Calculated properties

[r2SCAN meta-GGA] PbHF3 [P21/m]: m*_DOS (electrons) = 1.6 m₀, Nc at 300 K = 5e+19 cm^-3, energy of the next conduction band above the lowest one = 0.13 eV, mh* = 2.1 m₀, hole DOS mass mdh = 3.5 m₀, effective valence band density of states (300 K) = 1.7e+20 cm^-3
[r2SCAN+U] YBi2FeO6 [R3]: m*_DOS (electrons) = 16 m₀, Nc at 300 K = 1.6e+21 cm^-3, gap to the next-higher conduction band in the same spin channel = 0.00 eV, mh* = 3.2 m₀, hole DOS mass mdh = 5.9 m₀, effective valence band density of states (300 K) = 3.6e+20 cm^-3
[r2SCAN+U+rVV10] RbCrSnCl6 [P312]: m*_DOS (electrons) = 11 m₀, Nc at 300 K = 8.8e+20 cm^-3, gap to the next-higher conduction band in the same spin channel = 0.01 eV, mh* = 42 m₀, hole DOS mass mdh = 16 m₀, effective valence band density of states (300 K) = 1.6e+21 cm^-3
[r2SCAN+rVV10] GaNb4Te6Se2 [Imm2]: m*_DOS (electrons) = 0.65 m₀, Nc at 300 K = 1.3e+19 cm^-3, gap to the next-higher conduction band in the same spin channel = 0.40 eV, ΔE from CBM to opposite-spin CBM = 0.10 eV, mh* = 2.3 m₀, hole DOS mass mdh = 2.1 m₀